Calculated properties

We ran HSE12 on tetragonal SrMgAl₃ [No. 119] and found that its density of states within about 0.2 eV of the Fermi energy is 0.212 states/eV per atom, its polycrystalline shear modulus in the Voigt-Reuss-Hill approximation is 40.50 GPa, its Young's modulus (Voigt–Reuss–Hill average) is 96.29 GPa, its single-crystal elastic constant C11 is 88.10 GPa, its single-crystal elastic constant C12 is 32.92 GPa and its single-crystal elastic constant C13 is 27.40 GPa.
When tetragonal Mg₂Ir₅CuB₂ [No. 127] is calculated with r²SCAN, the real dielectric function ε_1(633 nm) is -2.9 and the optical dielectric constant (imaginary part, 633 nm) is 14.